With r2SCAN, we obtain for NiPt₃ (space group I4/mmm, tetragonal) a ⟨q_Bader⟩(Ni) of 0.51 e and a ⟨q_Bader⟩(Pt) of -0.17 e.
Calculations on Hf₆PdTe₂ (space group P6̄2m, hexagonal) with r2SCAN yield a ⟨q_Bader⟩(Hf) of 0.95 e, a ⟨q_Bader⟩(Pd) of -2.22 e and a ⟨q_Bader⟩(Te) of -1.74 e.
With r2SCAN, we obtain for Ga₂IrSr (space group R3̄m, rhombohedral) a ⟨q_Bader⟩(Sr) of 1.41 e, a ⟨q_Bader⟩(Ir) of -1.62 e and a ⟨q_Bader⟩(Ga) of 0.11 e.
Calculations on F₆Na₂W (space group P4₂/mnm, tetragonal) with r2SCAN+U yield a ⟨q_Bader⟩(Na) of 0.91 e, a ⟨q_Bader⟩(W) of 2.75 e and a ⟨q_Bader⟩(F) of -0.76 e.
With r2SCAN, we obtain for Al₂Ge₃La₃ (space group Cmcm, orthorhombic) a ⟨q_Bader⟩(La) of 1.24 e, a ⟨q_Bader⟩(Al) of 0.98 e and a ⟨q_Bader⟩(Ge) of -1.89 e.
With r2SCAN, we obtain for NaCm₃SiS₇ (space group P6₃, hexagonal) a ⟨q_Bader⟩(Na) of 0.82 e, an average Bader charge of Cm of 1.90 e, a ⟨q_Bader⟩(Si) of 2.71 e and a ⟨q_Bader⟩(S) of -1.32 e.
Calculations on B₂La₃Pd₁₃ (space group P6/mmm, hexagonal) with r2SCAN yield a ⟨q_Bader⟩(La) of 1.67 e, a ⟨q_Bader⟩(Pd) of -0.40 e and a ⟨q_Bader⟩(B) of 0.09 e.
With r2SCAN, we obtain for barium manganese arsenide (space group I4/mmm, tetragonal) a ⟨q_Bader⟩(Ba) of 1.38 e, a ⟨q_Bader⟩(Mn) of 0.77 e and a ⟨q_Bader⟩(As) of -1.46 e.
With r2SCAN, we obtain for GaSi₃Sr₂ (space group Fmmm, orthorhombic) a ⟨q_Bader⟩(Sr) of 1.31 e, a ⟨q_Bader⟩(Ga) of -0.46 e and a ⟨q_Bader⟩(Si) of -0.72 e.
Calculations on Cs2ThI8 (space group C2/m) with r2SCAN+rVV10 yield a ⟨q_Bader⟩(Cs) of 0.84 e, a ⟨q_Bader⟩(Th) of 2.26 e and a ⟨q_Bader⟩(I) of -0.49 e.
With r2SCAN, we obtain for Au₄MgSn₂Sr (space group R3̄m, rhombohedral) a ⟨q_Bader⟩(Sr) of 1.45 e, a ⟨q_Bader⟩(Mg) of 1.64 e, a ⟨q_Bader⟩(Au) of -1.00 e and a ⟨q_Bader⟩(Sn) of 0.45 e.
Calculations on Cl₆Tl₄V (space group P4/mnc, tetragonal) with r2SCAN+U+rVV10 yield a ⟨q_Bader⟩(Tl) of 0.73 e, a ⟨q_Bader⟩(V) of 1.44 e and a ⟨q_Bader⟩(Cl) of -0.73 e.
Calculations on Al₇Au₂Y₃ (space group R3̄m, rhombohedral) with r2SCAN yield a ⟨q_Bader⟩(Y) of 1.50 e, a ⟨q_Bader⟩(Au) of -2.32 e and a ⟨q_Bader⟩(Al) of 0.02 e.
With r2SCAN, we obtain for Sc3RhGaAl2Sn2 (space group Amm2) a ⟨q_Bader⟩(Sc) of 1.50 e, a ⟨q_Bader⟩(Rh) of -2.93 e, a ⟨q_Bader⟩(Ga) of -0.26 e, a ⟨q_Bader⟩(Al) of 1.30 e and a ⟨q_Bader⟩(Sn) of -1.95 e.
With r2SCAN+rVV10, we obtain for Tl2S5 (space group P212121) a ⟨q_Bader⟩(Tl) of 0.63 e and a ⟨q_Bader⟩(S) of -0.25 e.
With r2SCAN+rVV10, we obtain for Br₆Hg₂Zn (space group C2/c, monoclinic) a ⟨q_Bader⟩(Hg) of 0.73 e, a ⟨q_Bader⟩(Zn) of 1.03 e and a ⟨q_Bader⟩(Br) of -0.41 e.